Calculated properties

compound, space group, system, functional, result
SrAg2PbCl6, No. 148, under 1.5 GPa, DFT (r2SCAN), volume 27.6 Å³/atom
C13H15NO5S, No. 2, -, r2SCAN+rVV10 shifted to the HSE06 gap, refractive index at long wavelengths 1.75; electronic permittivity 3.06; refractive index at 589 nm 1.81; birefringence at long wavelengths 0.349; birefringence at 589 nm 0.448; Abbe number 15
YScO2Se, P21/m, Mn on Sc's site, r2SCAN with HSE06 band edges, unpaired electrons (charge +1) 3; unpaired electrons (charge 0) 4; unpaired electrons (charge -1) 5
ScZr9In2, No. 123, -, DFT (r2SCAN), energy of formation -0.17 eV/atom
NiAs-type niobium monosulfide, -, -, HSE12s, theoretical band gap 0.00 eV
GeCPH6Cl3, No. 1, -, hybrid DFT (HSE06), theoretical least direct gap 4.05 eV; theoretical band gap with spin-orbit coupling 3.95 eV
Gd3AlCrS7, P1, -, DFT (r2SCAN), shear modulus 33.7 GPa; Young's modulus 86.0 GPa; Poisson ratio 0.28; density 5.10 g/cm³; hydrostatic bulk modulus 64.4 GPa; universal anisotropy index 0.20
MgY2HfO6, No. 148, -, DFT (PBEsol), hole mass (harmonic mean over directions) 1.333 m_e; shear modulus (Hill average) 70.40 GPa; Young's modulus (Hill average) 175.2 GPa; elastic constant C11 321.2 GPa; elastic constant C12 125.7 GPa